{"formula": "Ca₂NpPuP₄", "sg": "P2/m", "xc": "HSE06", "calculated band gap [eV]": 0.00}